Calculated properties

[r2SCAN] Na2PbMgF6 (R3): calculated direct gap Eg^dir = 5.24 eV, calculated band gap with SOC = 4.82 eV
[HSE06] BeGa₂S₄ (I4̄): calculated direct gap Eg^dir = 3.92 eV